First-principles data

Nb3B4 (space group Immm) by r2SCAN → r²SCAN adhesion energy per unit area on ruthenium (0001) 4.36 J/m^2, Wad/W_coh with Ru(0001) (r2SCAN) 0.774